Simulation summary

r2SCAN+rVV10 run on Cl7Ga2SbTe4 (space group P21/c, No. 14) finished: electron mass (along a) = 0.57 m_e, electron mass (along b) = 5.3 m_e, electron mass (normal to the ab plane) = 6.5 m_e
HSE06 run on ZnAl1.5Ga0.5O4 (space group Fd-3m, No. 227), randomly mixed alloy finished: theoretical band gap = 5.56 eV